When NaMo3O4(PO4)3 in P-1 is calculated with r²SCAN+U, the Curie Weiss temperature is -13 K.
We ran r²SCAN on monoclinic copper rhenium chloride CuReCl6 in C2/m and found that its Curie Weiss temperature is -30 K.
When Na3Fe(CO3)(PO4) in P21/m is calculated with r²SCAN+U, the Curie Weiss temperature is -13 K.
We ran r²SCAN+U+rVV10 on rhombohedral sodium cadmium manganese bromide Na2CdMnBr6 in R3 and found that its Curie Weiss temperature is -16 K.
When monoclinic calcium niobium vanadium oxide Ca2NbVO6 in P21/c is calculated with r²SCAN+U, the Curie Weiss temperature is -29 K.
We ran r²SCAN+U on tetragonal manganese scandium tungsten oxide MnScWO6 in P42nm and found that its Curie Weiss temperature is -9.5 K.
When monoclinic silver cadmium chloride AgCd5Cl12 in C2/m is calculated with r²SCAN+rVV10, the Curie Weiss temperature is -0.60 K.
When trigonal K3Fe(PO4)2 in P-3m1 is calculated with r²SCAN+U, the Curie Weiss temperature is -46 K.